Calculated properties

formula & space group & system & theory & remark & formation energy [eV/atom] \\
\hline
Cu6MnO8 & Fm-3m, cubic & - & r2SCAN+U & - & -1.0 \\
ordered Cs2.5Na0.5As & P63/mmc, hexagonal & - & r2SCAN+rVV10 & - & -0.5 \\
Ge2LaNiRu & I-4m2, tetragonal & - & BLYP & doubtful: it includes the strain energy of another functional's geometry & -0.5 \\
HfNV2 & P4/nmm, tetragonal & - & r2SCAN & - & -1.0 \\
(LaxGd1−x)2O3 (x = 0.375) & P-3m1, trigonal & disordered solid solution & r2SCAN & - & -3.7 \\
Ca2LaMn2O7 & Cmcm, orthorhombic & - & r2SCAN & - & -2.9 \\
CsGaTe3Zn & C2/c, monoclinic & - & r2SCAN & - & -0.8 \\
CrIrNi2 & P42/mmc, tetragonal & - & r2SCAN & - & -0.1 \\
TiNb2Ir9 & P4/mmm & - & r2SCAN & - & -0.7 \\
Mg2ZnS3 & Cc & - & r2SCAN & - & -1.4 \\
La3SSe2 & I4/mmm, tetragonal & - & r2SCAN+rVV10 & - & -2.3 \\
Au2C2N2OS & Pm, monoclinic & - & rVV10 & - & 0.1 \\
Mg3Ir & P63/mmc & - & r2SCAN & - & -0.3 \\
Co3Pd4 & I4/mmm, tetragonal & - & r2SCAN & - & 0.0 \\
DyK3Se6Y2 & C2/m, monoclinic & - & r2SCAN+rVV10 & - & -2.1 \\
GdRe4Si2 & Pnnm, orthorhombic & - & r2SCAN & - & -0.5 \\